First-principles data

With DFT-r2SCAN, we obtain for V5W3 (Cmmm) a second-order elastic constant C11 of 332 GPa, a second-order elastic constant C12 of 205 GPa, a second-order elastic constant C13 of 179 GPa, a second-order elastic constant C22 of 331 GPa, a second-order elastic constant C23 of 173 GPa and a second-order elastic constant C33 of 369 GPa.
With DFT-r2SCAN, we obtain for Na2SeO4 (Fddd) a second-order elastic constant C44 of 12.5 GPa, a second-order elastic constant C55 of 23.3 GPa and a second-order elastic constant C66 of 21.7 GPa.
With DFT-r2SCAN, we obtain for CrB-type ZrPt a second-order elastic constant C11 of 215 GPa, a second-order elastic constant C12 of 113 GPa, a second-order elastic constant C13 of 164 GPa, a second-order elastic constant C22 of 293 GPa, a second-order elastic constant C23 of 143 GPa and a second-order elastic constant C33 of 276 GPa.
Calculations on La2RhSi2 (C2/m) with DFT-r2SCAN yield a second-order elastic constant C44 of 27.4 GPa, a second-order elastic constant C55 of 39.0 GPa, a second-order elastic constant C66 of 25.9 GPa, a second-order elastic constant C15 of -4.5 GPa, a second-order elastic constant C25 of -2.5 GPa and a second-order elastic constant C35 of -24.9 GPa.